1. Ni2CuSi4 [R-3m]: r2SCAN meta-GGA formation energy from the elements -0.28 eV atom⁻¹
2. V8N [P42/mnm]: r2SCAN meta-GGA rms vibrational amplitude of vanadium along a single axis at T = 298 K 0.067 angstrom, rms vibrational amplitude of nitrogen along a single axis at T = 298 K 0.067 angstrom
3. SiC [P3m1], -1% uniaxial strain along [1-100]: PBEsol+D3(BJ) electron effective mass 0.35 m_0; vs lab value: unstrained SiC (6H, P63mc): electron mass = 0.61 m_e
4. cubic YSe(100) on cubic Li2Se(110): r2SCAN+rVV10 (remark: this method failed a lab check: work of separation) work of separation W_sep 0.812 J m-2
5. cubic TaN(100) on tetragonal BaTiO3(100): r2SCAN+rVV10 (remark: this method failed a lab check: work of separation) work of separation W_sep 2.16 J m-2
6. Hf2Ir6B [Fm-3m]: r2SCAN meta-GGA shear modulus μ 162 GPa, Young's modulus 411 GPa, Poisson's ratio 0.27, ρ 19.4 g/cm3, inverse volume compressibility 300 GPa, Ranganathan–Ostoja-Starzewski anisotropy index 0.03
7. KCaCrBr6 [P-31c]: r2SCAN + SOC local orbital moment on Cr for spin quantisation along the c axis 0.012 μB, local orbital moment on Br for spin quantisation along the c axis 0.002 μB, Cr orbital moment for magnetization along [1 −1 0] 0.014 μB, Br orbital moment for magnetization along [1 −1 0] 0.002 μB
8. Sr2Zn3O5 [Immm], electron transport: HSE06 + SOC maximum S²σ/τ at 900 K for abs(S) ≥ 100 μV/K 12 ×10¹⁰ W/(m K² s)